Simulation summary

formula  symmetry  case  method  remark  result
Ba3Ca3Ag4  Amm2  -  r2SCAN meta-GGA  -  electronic density of states at the Fermi level N(EF) 0.79 per eV per atom
tau-MnAl  P4/mmm  -  r2SCAN meta-GGA  -  L* 76; a* value 2; color parameter b* 4; C* 4
tetragonal LaSc₄Zn₅  P4/mmm, no. 123  -  r2SCAN meta-GGA  -  bare conduction-electron plasma energy Ep 3.54 eV; unscreened plasma energy (minimum over polarisation directions) 2.11 eV; lowest volume plasmon energy Ep 12.76 eV; solar energy absorption of an opaque layer 44 %; light transmittance τv of a 10 nm layer 25 %; energy width ΔE of the hyperbolic window 0.00 eV
orthorhombic ZnIn₂SnO₆  Ibca, no. 73  gap: HSE06, wavelength: 589, thickness: 500  an independent-particle absorption spectrum (r2SCAN, shifted to HSE06's gap)  -  calculated optical absorption edge minus bandgap 1.00 eV; optical constant n at 589 nm 2.01; Δn(589 nm) 0.005
monoclinic In₂MnZr₂Se₆  C2/m, no. 12  -  r2SCAN meta-GGA  -  net spin moment 0.5 μB/atom
CaCuF6  P-1  -  r2SCAN meta-GGA  without LO-TO splitting  highest-frequency Γ mode without LO–TO splitting 674 cm^-1
monoclinic TlGa₂Cl₈  C2/m, no. 12  -  r2SCAN+rVV10  -  spacing between the uppermost valence band and the next one of like spin 1.05 eV
monoclinic LaBiO₂Se  P2₁/m, no. 11  -  r2SCAN meta-GGA  -  stiffness coefficient c11 110 GPa; stiffness coefficient c12 49.2 GPa; stiffness coefficient c13 59.9 GPa; stiffness coefficient c22 127 GPa; stiffness coefficient c23 53.1 GPa; stiffness coefficient c33 149 GPa